Task: estimate the DFT (r2SCAN) result for Hf2IrZn in P2_1/m, No. 11.
Answer: dNN(Hf–Ir) 2.66 angstrom and dNN(Ir–Zn) 2.76 angstrom

Task: estimate the r2SCAN+rVV10 result for KTiPSe5 in C2/m.
Answer: mean Bader basin volume V_Bader of K 22.9 Å³, mean Bader basin volume V_Bader of Ti 9.8 Å³, mean Bader basin volume V_Bader of P 15.2 Å³ and mean Bader basin volume V_Bader of Se 34.5 Å³